Computed values

Compound & Symmetry & Method & Result \\
\hline
MgHg2Zn2Te5 & R3m & HSE06 & unit cell volume (hexagonal axes) 973.3 Å³; number of formula units Z 3 \\
CdAs2PbO6 & R3 & LDA & unit cell volume (hexagonal axes) 448.3 Å³; number of formula units Z 3 \\
LiAgTiF$_{6}$ & P$\bar{3}$1c, No. 163 & r2SCAN & unit cell volume (18 atoms) 237.1 Å³ \\
TiPbSe & P4/nmm & LDA & unit cell volume (Z = 2) 123.2 Å³ \\
alpha-calcium silicon nitride & - & r2SCAN-L & unit cell volume (Z = 16) 768.6 Å³ \\
CoCl$_{2}$·2H$_{2}$O & Cmce, No. 64 & r2SCAN & unit cell volume (36 atoms) 415.1 Å³; volume per atom 11.53 Å³ \\
Ba1 O7 Te2 Zn1 & Ama2, #40 & PBEsol & unit cell volume 621.5 Å³; number of atoms in the cell 44; volume per atom 14.13 Å³ \\
Cs$_{2}$Pd(BrO$_{3}$)$_{6}$ & R$\bar{3}$, No. 148 & r2SCAN & unit cell volume (hexagonal axes) 1393 Å³; number of formula units Z 3 \\
NbPtSi & Pnma, No. 62 & PBEsol & unit cell volume (Z = 4) 179.6 Å³; volume per atom 14.96 Å³ \\
LaNbSn$_{2}$ & Amm2, No. 38 & r2SCAN & unit cell volume 1293 Å³; number of atoms in the cell 48 \\
θ-Al$_{2}$Cu & - & EAM (force field) & unit cell volume (Z = 4) 189.0 Å³ \\
UOs2P2 & I4/mmm & r2SCAN & unit cell volume 158.0 Å³; number of formula units Z 2; volume per atom 15.80 Å³ \\
Cu$_{4}$CdZnO$_{8}$ & I$\bar{4}$m2, No. 119 & r2SCAN & unit cell volume 329.0 Å³; number of formula units Z 2; volume per atom 11.75 Å³ \\
Ag$_{2}$Al$_{3}$ & P$\bar{3}$m1, No. 164 & EAM (force field) & unit cell volume 96.55 Å³; number of formula units Z 1 \\
C$_{10}$H$_{8}$N$_{2}$S$_{2}$ & P2$_{1}$/c, No. 14 & r2SCAN+D3(BJ)-ATM & unit cell volume (44 atoms) 470.3 Å³ \\
La$_{10}$ThCoNiSb$_{11}$ & P1, No. 1 & r2SCAN & unit cell volume (24 atoms) 779.5 Å³; volume per atom 32.48 Å³ \\